Computed values

r2SCAN run on trigonal GaO₈S₂Tl in P3̄ finished: formation energy per atom = -1.58 eV per atom
PBE run on cubic F₆KNaNi₂ in Fm3̄m finished: formation energy per atom = -2.15 eV per atom
r2SCAN+rVV10 run on rhombohedral AsO₆Sb₃ in R3̄m finished: formation energy per atom = -1.41 eV per atom
r2SCAN run on hexagonal BaCo₂Ga₉ in P6/mmm finished: formation energy per atom = -0.34 eV per atom
r2SCAN+rVV10 run on tetragonal Br₂HoO₂Y in P4/n finished: formation energy per atom = -3.27 eV per atom
PET-MAD-S 1.6 (machine-learned potential) run on orthorhombic Au₂S₄W in Ima2 (remark: doubtful: it includes the strain energy of another functional's geometry) finished: formation energy per atom = -0.05 eV per atom
PBE run on Cd2P3Cl in C2/c finished: formation energy per atom = -0.40 eV per atom
r2SCAN run on tetragonal Pd₈Pt₁₁Zn₅ in P4/mmm finished: formation energy per atom = -0.30 eV per atom